Calculated properties

r2SCAN predicts that Y2Ge2O7 [P43212] (temperature: 300) has a four-phonon scattering fraction for heat-carrying modes at room temperature from the Boltzmann transport equation with r2SCAN of 9.0 % and a phonon MFP at 50% of cumulative κL at room temperature from the Boltzmann transport equation with r2SCAN of 38.5 nm. r2SCAN gives Zr3NiAl2N [Fd-3m] (temperature: 300) a four-phonon scattering fraction for heat-carrying modes at room temperature from the Boltzmann transport equation with r2SCAN of 2.4 % and a phonon MFP at 50% of cumulative κL at room temperature from the Boltzmann transport equation with r2SCAN of 74.8 nm. r2SCAN gives Y2MnFeO6 [P21/c, monoclinic] (temperature: 300) a four-phonon scattering fraction for heat-carrying modes at room temperature from the Boltzmann transport equation with r2SCAN of 5.0 % and a phonon MFP at 50% of cumulative κL at room temperature from the Boltzmann transport equation with r2SCAN of 35.4 nm. r2SCAN gives Ho2C2Te [C2/c] (temperature: 300, grain: 1) a four-phonon scattering fraction for heat-carrying modes at room temperature from the Boltzmann transport equation with r2SCAN of 11.8 % and a phonon MFP at 50% of cumulative κL at room temperature from the Boltzmann transport equation with r2SCAN of 10.7 nm. r2SCAN gives Ag5Mn4Ga5CrTe15 [Cm, monoclinic] (temperature: 300) a four-phonon scattering fraction for heat-carrying modes at room temperature from the Boltzmann transport equation with r2SCAN of 19.1 % and a phonon MFP at 50% of cumulative κL at room temperature from the Boltzmann transport equation with r2SCAN of 67.6 nm.